Computed values

La<sub>2</sub>Ir<sub>2</sub>Cu (space group #71) by r²SCAN -> 5d-projected local density of states at the Fermi level per eV per lanthanum atom 0.53, 4f-projected local density of states at the Fermi level per eV per lanthanum atom 0.065, 5d-projected local density of states at the Fermi level per eV per iridium atom 0.35, 3d-projected local density of states at the Fermi level per eV per copper atom 0.16
Cs2TiCl6 (space group P-3m1) by r²SCAN -> minimum optical phonon frequency ω<sub>min</sub> at the Γ point (imaginary modes negative) 44.00 cm-1, average ε<sub>∞</sub> 3.173, static refractive index n(0) averaged over directions 1.781, optical anisotropy Δn (n<sub>e</sub> − n<sub>o</sub>) -0.017